Simulation summary

compound & space group & functional & remark & total magnetic moment [μB/formula unit] \\
\hline
cubic potassium manganese trichloride & - & PBEsol+SOC & - & 0.00 \\
Cu(NH$_{3}$)$_{2}$(C$_{2}$N$_{3}$)$_{2}$ & No. 14 & rev-vdW-DF2 & the magnetic order is undecided & 0.00 \\
WNi$_{12}$Ga$_{3}$ & No. 123 & r2SCAN & the magnetic order is undecided & 1.18 \\
rubidium ferrite & No. 182 & r2SCAN+U & - & 0.00 \\
NpAsTe & No. 129 & r2SCAN & other calculations of this phase find no net moment & 3.57 \\
YIn$_{3}$O$_{3}$ & No. 214 & r2SCAN & - & 0.00 \\
Li$_{2}$Pd$_{2}$H$_{3}$ & No. 65 & r2SCAN & - & 0.00 \\
CaYCd2 & Fm-3m & r2SCAN & - & 0.00 \\
CrTa2O5N & P1 & r2SCAN+U & - & 0.00 \\
CsRb$_{2}$MnO$_{4}$ & No. 121 & r2SCAN & other calculations of this phase find no net moment & 2.0 \\
Ta$_{4}$TiC$_{2}$N$_{3}$ & No. 156 & LDA & - & 0.00 \\
KHf$_{8}$B$_{18}$ & No. 191 & r2SCAN & - & 0.00 \\